Simulation summary

Q: What does DFT (PBE) give for CsRbCl2 (R-3m)?
A: The magnetic moment is 0.00 μB/formula unit.

Task: estimate the DFT (PBEsol) result for MnFePd₃Ni₃ (P4mm) (remark: another spin order may be lower).
Answer: magnetic moment 9.67 μB/formula unit

Q: What does r2SCAN+rVV10 give for wurtzite-derived BeCN₂?
A: The magnetic moment is 0.00 μB/formula unit.

Q: What does DFT (r2SCAN) give for tantala (Pnma)?
A: The magnetic moment is 0.00 μB/formula unit.

Q: What does r2SCAN+rVV10 give for Pd₄AgTe (P2₁/m)?
A: The magnetic moment is 0.00 μB/formula unit.

Q: What does HSEsol give for Co3AgC (Pm-3m) (remark: another spin order may be lower)?
A: The magnetic moment is 5.82 μB/formula unit.

Q: What does r2SCAN+rVV10 give for AcTe (Fm3̄m)?
A: The magnetic moment is 0.00 μB/formula unit.

Task: estimate the DFT (r2SCAN) result for Ti₆SnSb (Pm3̄).
Answer: magnetic moment 6.21 μB/formula unit

Q: What does DFT (r2SCAN) give for MnCr₄S₈ (F4̄3m)?
A: The magnetic moment is 15.00 μB/formula unit.

Q: What does DFT (r2SCAN) give for CsKMoBr₆ (F4̄3m) (remark: another spin order may be lower)?
A: The magnetic moment is 2.00 μB/formula unit.

Task: estimate the DFT (r2SCAN) result for MoMn₇As₂ (P4mm).
Answer: magnetic moment 0.00 μB/formula unit

Task: estimate the DFT (r2SCAN) result for AcGaO₃ (I4/mcm).
Answer: magnetic moment 0.00 μB/formula unit

Q: What does DFT (PBEsol) give for Pr2Sn2O5S2 (I4/mmm) (remark: another spin order may be lower)?
A: The magnetic moment is 3.90 μB/formula unit.

Task: estimate the r2SCAN0 result for ScSe₂ (C2/m).
Answer: magnetic moment 0.00 μB/formula unit

Task: estimate the DFT (r2SCAN) result for SrOs₂Al₂B (P4/mmm).
Answer: magnetic moment 0.00 μB/formula unit

Q: What does B3LYP give for sursassite Mn₂Al₃Si₃O₁₁(OH)₃ (remark: in its own antiferromagnetic order)?
A: The magnetic moment is 0.00 μB/formula unit.